Simulation summary

Compound; Space group; Case; Method; Room-temperature linewidth of the acceptor emission band [eV]; Huang-Rhys factor of the defect
orthorhombic CsZnScSeS₂; Cmc2₁, no. 36; phosphorus atom occupying a sulfur lattice site; the study of a defect (r2SCAN, along one configuration coordinate); 0.43; 22.6